Computed values

Formula; Symmetry; Method; Remark; Result
tetragonal MoNi4Pd3; I4/mmm; DFT-r2SCAN; -; unit cell volume (16 atoms) 203.7 Å³
Ti4SnN2; Cmcm; PET-OMAD-S (machine-learned potential); -; "unit cell volume 363.1 Å³; number of formula units Z 4"
tetragonal MoCoPt2; I4/mmm; DFT-r2SCAN; -; "unit cell volume 114.1 Å³; number of atoms in the cell 8; volume per atom 14.26 Å³"
BiSbTe2Se; R-3m; r²SCAN+D4; -; "conventional cell volume (hexagonal axes) 962.7 Å³; number of atoms in the cell 30"
monoclinic Li2NiAlO4; P2/m; r²SCAN+U; -; "unit cell volume 131.0 Å³; number of formula units Z 2"
ThSi2-type BaGe2; -; DFT-r2SCAN; -; "unit cell volume (12 atoms) 338.8 Å³; volume per atom 28.23 Å³"
triclinic LiMnO(PO4); P-1; r²SCAN+U; -; "unit cell volume (16 atoms) 159.0 Å³; volume per atom 9.940 Å³"
Nb2Se5; Pmma; MACE-MPA-0 (machine-learned potential); -; "unit-cell volume 382.0 Å³; number of formula units Z 2; volume per atom 27.28 Å³"
trigonal Cs2BaZrS4; P-3m1; RPBE; -; "cell volume 263.8 Å³; number of atoms in the cell 8"
trigonal TiNbMoN3; P3m1; revTPSS; -; "conventional cell volume 60.52 Å³; number of formula units Z 1"
rhombohedral Ag2Cr3SbO8; R-3m; PBE+U; -; "volume of the conventional unit cell (hexagonal axes, 42 atoms) 530.5 Å³; volume per atom 12.63 Å³"
orthorhombic Ag2In2GaSn3; C222; DFT-HSE06; doubtful: it relaxed to a cell whose proportions differ from the given one's by over 8%; "conventional cell volume (16 atoms) 376.4 Å³; volume per atom 23.53 Å³"
tetragonal In2Ga2BSb5; I-4m2; HISS; -; "unit-cell volume 564.9 Å³; number of atoms in the cell 20"
cubic Rb2PdI6; Fm-3m; DFT-r2SCAN; -; cell volume (36 atoms) 1453 Å³
trigonal ZrS2; P-3m1; r²SCAN+rVV10; -; "unit cell volume 68.47 Å³; number of atoms in the cell 3"
hexagonal Sr3GaPO7; P63mc; MACE-MPA-0 (machine-learned potential); -; "cell volume 397.7 Å³; number of atoms in the cell 24"